PBEsol+D3(BJ) gives F (space group I4/m) a volume of the unit cell (16 atoms) of 231.8 Å³ and a volume per atom of 14.49 Å³.
r²SCAN+U predicts that CdFe₂PaO₆ (space group P1, no. 1) has a unit cell volume (Z = 1) of 124.1 Å³.
r2SCAN meta-GGA gives ZrGe₂ (zirconium digermanide) (space group Fddd, no. 70) a cell volume of 434.2 Å³, a number of atoms in the cell of 24 and a volume per atom of 18.09 Å³.
r2SCAN meta-GGA predicts that TcO₂ (technetium dioxide) (space group P4₂/mnm, no. 136) has a volume of the unit cell (6 atoms) of 66.36 Å³.